Computed values

Crystal & Space group & System & Functional & Remark & Result \\
\hline
NiTe (nickel(II) telluride) & R3m, #160 & isolated sheet, 3 layers & r²SCAN+D3(BJ) & - & average distance from each atom to its closest neighbor 2.467 Å; thickness t measured between outermost atomic centres 16.88 Å; average interlayer distance d 6.661 Å \\
CuGaV$_2$ & P4/mmm, #123 & - & r²SCAN & - & DOS at E$_F$ 0.43 per eV per atom \\
NaLi2PO4 & Pnma & at 300 K & r²SCAN & - & lattice thermal conductivity along the a axis within a single 100 nm grain 2.4 W/(m·K); κ$_L$ along b in a single 100 nm grain 5.2 W/(m·K); lattice thermal conductivity κ$_L$ of an individual 100 nm crystallite along the c axis 3.1 W/(m·K) \\
NiGe$_2$ (nickel digermanide) & Cmce, #64 & +1.5% shear strain between [100] and [010] & r²SCAN & - & mean density of states in a window of roughly ±0.4 eV centred on E$_F$ 0.353 states/eV per atom; strain energy 0.374 meV atom⁻¹; shearing stress (τ) 0.543 GPa \\
Ca3Ni3Si2 & Pnma & - & r²SCAN & - & bulk modulus B$_0$ 55 GPa \\
IrSbTe$_{0.5}$S$_{0.5}$ & P2$_1$3, #198 & configurationally random alloy & HSE & - & theoretical energy gap 1.7 eV \\
MnFeB2 & Amm2 & - & r²SCAN, harmonic & - & min ω$_{opt}$(Γ) (r2SCAN, < 0 if imaginary) 234 cm⁻¹; highest zone-centre mode frequency from r²SCAN, neglecting LO–TO splitting 792 cm⁻¹; lowest phonon frequency at cell-doubling wave vectors from r2SCAN (negative values denote imaginary modes) 191 cm⁻¹; phonon ω$_{min}$ (r2SCAN, negative if imaginary, else 0) 0 cm⁻¹; upper limit of the r2SCAN phonon spectrum 803 cm⁻¹; first moment of the normalized r2SCAN phonon density of states 424 cm⁻¹ \\
CuMnO$_2$ & C2/m, #12 & at 600 K & r²SCAN+U & - & κ$_L$ 9.8 W/(m·K); lattice contribution to thermal conductivity in the isotopically pure limit 9.9 W/(m·K); lattice thermal conductivity at a crystallite size of 100 nm 6.5 W/(m·K); lattice contribution to the thermal diffusivity 3.0 mm²/s; constant-volume heat capacity 3.33 MJ/(m³ K); heat-capacity-weighted anharmonic phonon linewidth as a percentage of frequency 4.9 \\
Ba$_2$O$_6$TeZn & Fm$\bar{3}$m, #225 & - & r²SCAN & - & VBM shift per unit temperature at 300 K excluding lattice expansion 0.40 meV/K; ZPR_v at fixed lattice constants 229 meV; valence band edge shift at 300 K (fixed lattice) 294 meV \\
F$_2$OPt & Pca2$_1$, #29 & - & r²SCAN + spin-orbit coupling & The undoped crystal's own electrons and holes change the coefficient by 10 μV/K or more up to 10¹⁸ per cm³ at 600 K and up to 10²⁰ at 900 K, and the second set's often at heavier doping and lower temperature too. Those values, of which some even have their sign reversed, hang on the gap, and on giving electrons and holes the same relaxation time. r2SCAN usually makes a gap too narrow. HSE06 gives these bands a gap of 2.24 eV; The holes are so heavy that they may hop rather than move in bands, which the calculation assumes & thermopower S (undoped, T = 600 K) -453 μV/K; thermopower S (undoped, T = 900 K) -368 μV/K \\
MoS$_6$W$_2$ & P$\bar{6}$m2, #187 & - & r²SCAN+rVV10 and r²SCAN & - & Fröhlich electron-phonon coupling parameter for holes 0.005; hole-polaron binding energy E$_b$ 0.26 meV; m* (hole polaron) 0.75 m_0 \\
Cl$_7$Fr$_2$P & Fm$\bar{3}$m, #225 & - & r²SCAN+rVV10 & - & closest P–Cl contact distance 2.19 Å; Cl–Cl nearest-neighbor distance 3.06 Å; closest Fr–Cl contact distance 3.74 Å \\